DFT results

When KCrCoP2 (space group I-4m2) (double counting: fixed, kelvin: 600) is calculated with PBEsol+DMFT at 600 K with a fixed double counting, the magnetic-ion PDOS normalized to the total DOS at the poorer DMFT gap edge (0 when the gap is absent or determined by a wide band) is 0.0 %.
We ran PBEsol+DMFT at 600 K with a fixed double counting on cubic Co7Ni (space group Im-3m, cubic) (double counting: fixed, kelvin: 600) and found that its magnetic-ion PDOS normalized to the total DOS at the poorer DMFT gap edge (0 when the gap is absent or determined by a wide band) is 0.0 % and its average long-lived magnetic moment of the Co atoms from DMFT is 1.2 Bohr magnetons.
We ran PBEsol+DMFT at 1200 K on cubic perovskite MgCoH3 (double counting: following, kelvin: 1200) and found that its magnetic-ion PDOS normalized to the total DOS at the poorer DMFT gap edge (0 when the gap is absent or determined by a wide band) is 0.0 %.
We ran PBEsol+DMFT at 600 K with a fixed double counting on La3Ni4P4O2 (space group I4/mmm) and found that its magnetic-ion PDOS normalized to the total DOS at the poorer DMFT gap edge (0 when the gap is absent or determined by a wide band) is 0.0 %.
We ran PBEsol+DMFT at 600 K on tetragonal Sr2MgMn2P2O2 (space group I4/mmm, tetragonal) (double counting: following, kelvin: 600) and found that its magnetic-ion PDOS normalized to the total DOS at the poorer DMFT gap edge (0 when the gap is absent or determined by a wide band) is 36 %.
When La2NiAlO6 (space group C2/m) (u: 12.0, double counting: following, kelvin: 600) is calculated with PBEsol+DMFT at 600 K with U = 12 eV, the magnetic-ion PDOS normalized to the total DOS at the poorer DMFT gap edge (0 when the gap is absent or determined by a wide band) is 44 %.
When rhombohedral CuFeF6 (space group R-3, rhombohedral) (double counting: following, kelvin: 600) is calculated with PBEsol+DMFT at 600 K, the magnetic-ion PDOS normalized to the total DOS at the poorer DMFT gap edge (0 when the gap is absent or determined by a wide band) is 16 %.
When cubic Fe12ZnN4 (space group Im-3, cubic) (double counting: fixed, kelvin: 600) is calculated with PBEsol+DMFT at 600 K with a fixed double counting, the magnetic-ion PDOS normalized to the total DOS at the poorer DMFT gap edge (0 when the gap is absent or determined by a wide band) is 0.0 %.